crystal, space group, theory, remark, result
yttrium sulfide, R-3c, r²SCAN+rVV10, -, m_e* (∥ ab) 0.90 m0; electron effective mass m_e* along the c direction 1.5 m0
LaPbBi2, P4/mmm, PET-OMat-S (machine-learned potential), -, lowest q = 0 optical phonon frequency ν_opt (minus sign if imaginary) 61.16 1/cm
GaPSe4, P222, r²SCAN+rVV10, -, splitting of the top two valence bands 0.29 eV
"RbErS2 (10-14) [R-3m] covered by VN (100) [Fm-3m], fit 2", -, r²SCAN+rVV10, this method failed a lab check: work of separation, ideal work of separation (W_sep) 0.951 J/m2